Simulation summary

According to DFT (r2SCAN), SrMgIrO6 (P312) has a product of resistivity and electron mean free path along the least favourable axis of 139 ×10⁻¹⁶ Ω m² and a current spin polarisation P of 80 %.
At the DFT (r2SCAN) level, RhPdPtSb (P4/nmm) shows a product of resistivity and electron mean free path along the least favourable axis of 19.6 ×10⁻¹⁶ Ω m².
According to DFT (r2SCAN), LaNi2As2 (I4/mmm) has a product of resistivity and electron mean free path along the least favourable axis of 15.4 ×10⁻¹⁶ Ω m².
According to r²SCAN+rVV10, K2PaPuSe4 (P2/m) has a product of resistivity and electron mean free path along the least favourable axis of 240 ×10⁻¹⁶ Ω m² and a current spin polarisation P of 100 %.